DFT results

Compound	Functional	Result
film of cubic TiCoSb (100) on monoclinic Al2O3 (100)	r2SCAN+rVV10 with HSE06 band edges	VBM of TiCoSb relative to Al2O3 3.64 eV; CBM of TiCoSb relative to Al2O3 -1.60 eV
film of tetragonal KN3 (001) on cuprite Cu2O (110)	r2SCAN+rVV10 with HSE06 band edges	VBM of KN3 relative to Cu2O -2.52 eV; CBM of KN3 relative to Cu2O 1.05 eV